{"formula": "K2PdP2", "sg": "Cmcm, No. 63", "case": "carriers: holes, per-atom: 0.1", "xc": "r²SCAN", "superconducting temperature with 0.1 holes per atom in r2SCAN [K]": 6.1, "superconducting temperature by anisotropic theory with 0.1 holes per atom in r2SCAN [K]": 6.3, "electron-phonon coupling λ with 0.1 holes per atom in r2SCAN": 0.90, "logarithmic mean energy of the phonons that couple with 0.1 holes per atom in r2SCAN [meV]": 9.0}